When monoclinic Tb4Mg3Co2 (P2/m, no. 10) is calculated with DFT (r2SCAN), the Neel temperature without 4f moments is 254 K, the mean field temperature without 4f moments is 622 K, the Curie Weiss temperature without 4f moments is 595 K, the magnon bandwidth is 527 meV and the fastest magnon speed is 18 km/s.